{"formula": "CdHgSSe", "sg": "P3m1, trigonal", "xc": "r²SCAN", "unit cell volume [Å³]": 110.1, "number of atoms in the cell": 4}
{"formula": "MgO", "sg": "Fm-3m, cubic", "xc": "GGA-PBEsol", "unit-cell volume (8 atoms) [Å³]": 75.04}
{"formula": "low kalsilite (KAlSiO4)", "xc": "GGA-PBE", "unit cell volume (Z = 2) [Å³]": 209.8}
{"formula": "Y3Si", "sg": "Pm-3m, cubic", "xc": "r²SCAN", "unit cell volume [Å³]": 100.8, "number of formula units Z": 1}
{"formula": "LaNiRhIn2", "sg": "P4/nmm, tetragonal", "xc": "r²SCAN", "volume of the conventional unit cell [Å³]": 211.6, "number of formula units Z": 2, "volume per atom [Å³]": 21.16}
{"formula": "Mo2Ni", "sg": "P-3m1", "xc": "GGA-PBEsol", "unit cell volume [Å³]": 41.72, "number of formula units Z": 1}
{"formula": "CO2", "sg": "R-3c, rhombohedral", "xc": "HSE06+D3(BJ)", "cell volume V (hexagonal axes, 72 atoms) [Å³]": 1113}
{"formula": "VMoN2", "sg": "P312, trigonal", "xc": "PET-OMat-S (machine-learned potential)", "unit cell volume [Å³]": 113.1, "number of atoms in the cell": 12, "volume per atom [Å³]": 9.422}
{"formula": "ZrAuCuSn", "sg": "Pmmm", "xc": "SCAN", "cell volume [Å³]": 72.19, "number of atoms in the cell": 4}
{"formula": "KSr2V3O10", "sg": "P4/mmm, tetragonal", "xc": "PBE+U", "cell volume V [Å³]": 211.2, "number of formula units Z": 1}
{"formula": "α-Hf", "xc": "HSE", "volume of the conventional unit cell (2 atoms) [Å³]": 45.56, "volume per atom [Å³]": 22.78}
{"formula": "half-Heusler TbNiBi", "xc": "LDA+U", "volume of the unit cell (12 atoms) [Å³]": 255.3}
{"formula": "Hf2ZnC", "sg": "Cmcm, orthorhombic", "xc": "GGA-PBEsol", "volume of the conventional unit cell (16 atoms) [Å³]": 245.0, "volume per atom [Å³]": 15.31}
{"formula": "GaNbO4", "sg": "I-4, tetragonal", "xc": "mBEEF", "unit cell volume [Å³]": 292.5, "number of formula units Z": 2}
{"formula": "Al16Sb15AsO48", "sg": "R3, rhombohedral", "xc": "optB86b-vdW", "unit cell volume (hexagonal axes, Z = 3) [Å³]": 3367}
{"formula": "Cs2NaAlF6", "sg": "P-6m2, hexagonal", "xc": "r²SCAN", "cell volume [Å³]": 347.6, "number of formula units Z": 2}